DFT results

r²SCAN+rVV10 run on Sc2CS in #194 finished: net spin moment = 0.00 μB/atom
r2SCAN meta-GGA run on TlSr2PoO6 in P21/c finished: net spin moment = 0.00 μB/atom
r2SCAN meta-GGA run on BeMnO2 in I-42d finished: net spin moment = 0.00 μB/atom
r2SCAN meta-GGA run on BaPb2IF5 in P4/nmm finished: net spin moment = 0.00 μB/atom
r²SCAN+rVV10 run on NaAuBi in #216 finished: net spin moment = 0.00 μB/atom
GGA-PBE run on KPt4Sn2 in I4/mcm finished: net spin moment = 0.00 μB/atom
r2SCAN meta-GGA run on Ni6Fe3Si3O16 in C2 finished: net spin moment = 0.57 μB/atom
GGA-PBE run on LaNi2O4 in I41/a finished: net spin moment = 0.14 μB/atom
GGA-PBE run on Nd2O2Se in #164 (remark: 4f moments left out) finished: net spin moment = 0.00 μB/atom
r²SCANh run on HfTi2O6 in #149 finished: net spin moment = 0.00 μB/atom
r2SCAN meta-GGA run on Na2CuF5 in #83 finished: net spin moment = 0.00 μB/atom
r²SCAN+rVV10 run on LiAgPdI6 in R-3 finished: net spin moment = 0.00 μB/atom